| Formula | Symmetry | Functional | Remark | Result |
|---|---|---|---|---|
| Hf₃Co | P4/mmm | SevenNet-0 (machine-learned potential) | doubtful: it relaxed to a cell whose proportions differ from the given one's by over 8% | cell volume V (Z = 1) 76.13 Å³; volume per atom 19.03 Å³ |
| ScGa₃Al₂N₆ | P4̄m2 | DFT (PBEsol) | - | cell volume V (Z = 1) 138.2 Å³ |
| FeCo₂Al₈ | Immm | EAM (force field) | not the ground state; doubtful: it relaxed to a cell whose proportions differ from the given one's by over 8% | cell volume V 346.4 Å³; number of atoms in the cell 22; volume per atom 15.74 Å³ |
| Cd₂SeTe | P3m1 | Stillinger-Weber (force field) | - | cell volume V 122.9 Å³; number of formula units Z 1 |
| MgAgSe2O6 | C2/m | SevenNet-l3i5 (machine-learned potential) | - | cell volume V (Z = 2) 315.7 Å³ |
| zircon-type LuPO₄ | I4₁/amd | PBE+D3 | - | cell volume V (Z = 4) 280.6 Å³ |
| MgCdZn₂S₄ | P3m1 | PBE+D3(BJ) | - | cell volume V 175.6 Å³; number of formula units Z 1 |
| FeGa₂ | Fddd | DFT-LDA | - | cell volume V (Z = 8) 299.8 Å³ |
| ottemannite Sn2S3 | Pnma | r2SCAN meta-GGA | - | cell volume V (20 atoms) 497.2 Å³; volume per atom 24.86 Å³ |
| BaMn₂N₂ | P3̄m1 | r²SCAN+rVV10 | - | cell volume V 72.45 Å³; number of formula units Z 1 |
| rutile NiF₂ | - | DFT (PBEsol) | - | cell volume V (Z = 2) 65.28 Å³; volume per atom 10.88 Å³ |
| Fr₂MnTiS₄ | Fddd | r²SCAN+rVV10 | - | cell volume V (Z = 8) 2046 Å³; volume per atom 31.97 Å³ |